{"compound": "half-Heusler MnPtSn", "space_group": "F-43m", "method": "r2SCAN", "conventional cell volume [Å³]": 239.0, "number of formula units Z": 4}
{"compound": "Zr6Pb2O", "space_group": "P4/mnc", "method": "r2SCAN", "conventional cell volume (18 atoms) [Å³]": 369.4}
{"compound": "SrCaAuAl", "space_group": "Amm2", "method": "PBEsol", "conventional cell volume (8 atoms) [Å³]": 225.6}
{"compound": "ZrTe3O8", "space_group": "Ia-3", "method": "revPBE+D3", "conventional cell volume [Å³]": 1411, "number of atoms in the cell": 96}
{"compound": "B2 Ba1 La1 Pt8", "space_group": "#191", "method": "r2SCAN", "conventional cell volume (12 atoms) [Å³]": 203.9, "volume per atom [Å³]": 16.99}
{"compound": "Al7 Co5", "space_group": "#38", "method": "MACE-MPA-0 (machine-learned potential)", "conventional cell volume (Z = 2) [Å³]": 307.1, "volume per atom [Å³]": 12.79}
{"compound": "simple cubic Ge", "method": "SevenNet-0 (machine-learned potential)", "conventional cell volume (1 atom) [Å³]": 19.53}
{"compound": "N2 V1 Zr1", "space_group": "#187", "method": "TPSS", "conventional cell volume (4 atoms) [Å³]": 41.27}
{"compound": "Ag2 K1 P1 S4", "space_group": "#121", "method": "r²SCAN+rVV10", "conventional cell volume [Å³]": 353.4, "number of formula units Z": 2}
{"compound": "Nb1 O2", "space_group": "#166", "method": "r²SCAN+rVV10", "conventional cell volume (hexagonal axes, 9 atoms) [Å³]": 103.5}
{"compound": "N1 S1 Ta1", "space_group": "#59", "method": "r2SCAN", "conventional cell volume (6 atoms) [Å³]": 108.2, "volume per atom [Å³]": 18.03}
{"compound": "α-Sr2VO4", "space_group": "I4/mmm", "method": "PBEsol", "conventional cell volume [Å³]": 180.2, "number of formula units Z": 2}
{"compound": "Mg5 Zn3", "space_group": "#65", "method": "r2SCAN", "conventional cell volume [Å³]": 298.1, "number of formula units Z": 2}
{"compound": "Fe1 Mo1 Se6 Sr2", "space_group": "#225", "method": "r2SCAN", "remark": "doubtful", "conventional cell volume [Å³]": 999.3, "number of formula units Z": 4, "volume per atom [Å³]": 24.98}
{"compound": "Gd1 Ni2 O4", "space_group": "#227", "method": "r2SCAN", "conventional cell volume [Å³]": 654.1, "number of atoms in the cell": 56}
{"compound": "La4 O10 Pt3", "space_group": "#139", "method": "PBEsol", "conventional cell volume [Å³]": 463.2, "number of atoms in the cell": 34}
{"compound": "C16H28Mg3N2O24", "space_group": "P-1", "method": "r²SCAN+rVV10", "conventional cell volume [Å³]": 636.6, "number of atoms in the cell": 73, "volume per atom [Å³]": 8.720}
{"compound": "double perovskite BaNdMn₂O₆", "method": "OFR2", "remark": "doubtful: the cell isn't fully relaxed", "conventional cell volume [Å³]": 114.5, "number of formula units Z": 1}
{"compound": "Sr2TiRuO6", "space_group": "I4/m", "method": "PBEsol", "conventional cell volume (20 atoms) [Å³]": 237.0}
{"compound": "stannite Cu₂ZnGeSe₄", "method": "HSE06", "conventional cell volume [Å³]": 353.8, "number of atoms in the cell": 16, "volume per atom [Å³]": 22.11}
{"compound": "KIr2P2", "space_group": "I4/mmm", "method": "PBE", "conventional cell volume [Å³]": 207.2, "number of atoms in the cell": 10, "volume per atom [Å³]": 20.72}
{"compound": "Ba3 C1", "space_group": "#67", "method": "HSEsol+SOC", "conventional cell volume (Z = 4) [Å³]": 643.1}
{"compound": "Ta", "space_group": "#229", "method": "PBE", "conventional cell volume (2 atoms) [Å³]": 36.58}
{"compound": "Al1 Ga2 N1 P2", "space_group": "#119", "method": "r²SCAN+D3(BJ)", "conventional cell volume (12 atoms) [Å³]": 201.9}